First-principles data

r2SCAN with independent particles and HSE06's gap gives TiPo3O8 (Ia-3) (gap: HSE06, wavelength: 589, thickness: 500) a spread of the onset of absorption between polarisations of 0.00 eV, an absorption coefficient at 589 nm of 0.00 per μm, a limiting solar efficiency of a film 500 nm thick of 0.0 %, an electronic permittivity by independent particles of 5.60 and a Abbe number of 20.0.